Computed values

According to r2SCAN+rVV10, Ti3IrS8 [R-3m] has a n(Ti 3d) per atom summed over filled states of 2.7, a n(Ir 5d) per atom summed over filled states of 7.4, a centre of gravity of the occupied Ir 5d states with respect to the Fermi energy of -3.23 eV, a n(S 3p) per atom summed over filled states of 4.5 and a centre of gravity of the occupied S 3p states with respect to the Fermi energy of -2.99 eV.
At the r2SCAN+rVV10 level, RaHAt [P4/nmm] shows a n(H 1s) per atom summed over filled states of 1.7, a barycentre of the filled part of the H 1s band referenced to the valence band edge E_v of -1.20 eV, a n(At 6p) per atom summed over filled states of 5.7 and a barycentre of the filled part of the At 6p band referenced to the valence band edge E_v of -1.72 eV.
According to r²SCAN, Ta5Ga2Si [I4/mcm] has a n(Ta 5d) per atom summed over filled states of 4.1, a centre of gravity of the occupied Ta 5d states with respect to the Fermi energy of -2.13 eV, a n(Ga 4s) per atom summed over filled states of 1.0, a centre of gravity of the occupied Ga 4s states with respect to the Fermi energy of -7.38 eV, a n(Ga 4p) per atom summed over filled states of 2.4 and a centre of gravity of the occupied Ga 4p states with respect to the Fermi energy of -3.26 eV.
At the r²SCAN level, LiMgAuS2 [Pccm] shows a n(Au 5d) per atom summed over filled states of 9.5, a barycentre of the filled part of the Au 5d band referenced to the valence band edge E_v of -3.30 eV, a n(S 3p) per atom summed over filled states of 5.1 and a barycentre of the filled part of the S 3p band referenced to the valence band edge E_v of -2.38 eV.